First-principles data

Formula & Symmetry & Method & Largest atomic moment [μB] & Magnetisation [T] & Size of the spin polarisation at Fermi level [%] & Lead of parallel spins over the best other order [meV per magnetic atom] \\
\hline
Fe2Pt & #141 & r2SCAN & 3.14 & 1.85 & 60 & 78 \\